DFT results

crystal & symmetry & system & method & average outward relaxation of the first-neighbor shell around the defect [Å] & largest displacement magnitude among host-lattice atoms [Å] \\
\hline
Al$_{6}$Ni$_{4}$CoRh & Pmm2 & neutral Co-on-Al antisite (next to 6 Al, 2 Co, 4 Ni and 2 Rh), calculated in a cell of 24 atoms & r2SCAN meta-GGA & -0.004 & 0.052 \\